DFT results

Ge5Ni3Sr2 in Ibam, no. 72 was studied in r2SCAN, where its states at the Fermi level per eV per atom of its element (Sr 4d) equals 0.27, its states at the Fermi level per eV per atom of its element (Ni 3d) equals 0.41, its states at the Fermi level per eV per atom of its element (Ge 4s) equals 0.040 and its states at the Fermi level per eV per atom of its element (Ge 4p) equals 0.27.
Within r2SCAN, CeIr2 in Fd-3m is found to have a states at the Fermi level per eV per atom of its element (Ce 5d) of 0.71, a states at the Fermi level per eV per atom of its element (Ce 4f) of 2.04 and a states at the Fermi level per eV per atom of its element (Ir 5d) of 0.48.